First-principles data

crystal	functional	remark	result
La₂SiO₅ (101̄) [P2₁/c] deposited on BaO₂ (001) [I4/mmm]	r2SCAN+rVV10	-	work per unit area to separate the interface into two free surfaces 0.60 J m-2; smallest cross-interface atomic separation 2.51 angstrom; interface dipole 0.64 eV
SrSn₂As₂ (0001) [R3̄m] deposited on CeO₂ (111) [Fm3̄m]	r2SCAN+rVV10	this method failed a lab check: work of separation	work per unit area to separate the interface into two free surfaces 0.39 J m-2
Pt (111)–rock salt-type LiCl (001) interface	r2SCAN+rVV10	this method failed a lab check: a work of adhesion's change between two substrates	reversible work per unit area to separate the interface into two free surfaces 0.52 J m-2; W_adh (upper limit 2 × metal surface energy) 0.52 J m-2; angle of contact 139 deg
AuSn₄ (001) [Ccce] deposited on BaAg₅ (0001) [P6/mmm]	r2SCAN+rVV10	-	work per unit area to separate the interface into two free surfaces 1.41 J m-2; smallest cross-interface atomic separation 2.72 angstrom; work function of AuSn₄ minus that of BaAg₅ 1.40 eV